DFT results

Task: estimate the PBEsol result for CaSO₄ [Cmcm].
Answer: elastic Debye temperature 430.0 K

Q: What does HSE06 give for Zr₂NbCo₂ intermetallic [Immm]?
A: The elastic Debye temperature is 316.2 K.

Task: estimate the PET-OMat-S (machine-learned potential) result for ordered PbSi₂.₅Ge₂.₅ [Pm] (1 + 1 superlattice).
Answer: elastic Debye temperature 297.0 K